DFT results

HSE06 gives Cs₄TlCa₃Br₁₂ in Im3̄m a calculated fundamental gap including spin–orbit effects of 0.63 eV.
r2SCAN predicts that Pd₇InSn₂ in I4/mmm has a calculated fundamental gap including spin–orbit effects of 0.00 eV.
HSE06 predicts that Ca₂PdPt₃As₄ in P4̄m2 has a calculated fundamental gap including spin–orbit effects of 0.00 eV.
r2SCAN+rVV10 predicts that MgBi in C2/m has a calculated fundamental gap including spin–orbit effects of 0.00 eV.
HSE06 predicts that Mg₂Bi in I4/mmm has a calculated fundamental gap including spin–orbit effects of 0.00 eV.
HSE06 gives Na₄Tm₃ScTe₈ in R3̄m (remark: 4f levels left out) a calculated fundamental gap including spin–orbit effects of 1.38 eV.
r2SCAN predicts that ordered Hf₀.₇₅Ti₀.₂₅C in Cmmm has a calculated fundamental gap including spin–orbit effects of 0.00 eV.
HSE06 gives a randomly substituted solid solution of (Sb₀.₈₇₅In₀.₁₂₅)₂S₃ in Pnma (remark: The cell didn't keep the structure that is given, since its atoms moved up to 1.0 Å from their sites, so its values are those of a distorted form) a calculated fundamental gap including spin–orbit effects of 2.07 eV.